CoNi3S4 in P-43m, #215 by DFT (r2SCAN) → on-site magnetic moment m_Co 1.47 μ_B
KNiNpSe3 in P21/m by r²SCAN+rVV10 → formation energy -1.3 eV per atom
AlInO2 in I4mm, -2% uniaxial strain along [110] by DFT (PBEsol) → calculated Eg (direct) 2.536 eV
Ag2SeO4(001) [Fddd] on a Ba2BiSbO6(10-11) [R-3] substrate by r²SCAN+rVV10 → work of separation 0.93 J/m2, shortest nearest-neighbour distance across the interface 2.19 Å, interface dipole potential 2.45 eV